First-principles data

YRhZn3 [P2_1/m] was studied in r2SCAN meta-GGA, where its electronic density of states at the Fermi level N(E_F) equals 0.43 per eV per atom.
An Ag self-interstitial (Ag_i) in YAgSe2 [P2_12_12_1] was studied in DD-RSH-CAM, where its ε(+/0) − E_v equals 2.27 eV and its E_c − ε(+/0) equals 0.05 eV.
Within r2SCAN meta-GGA, RbNpF5 [C2/c] is found to have a volume of 24 Å³ per atom.
Ho5S7 [C2/m] was studied in r2SCAN meta-GGA, where its shear modulus G equals 43.5 GPa, its E equals 112 GPa, its ν equals 0.28, its theoretical density equals 6.49 g cm⁻³, its bulk modulus equals 85.8 GPa and its universal elastic anisotropy index equals 0.42.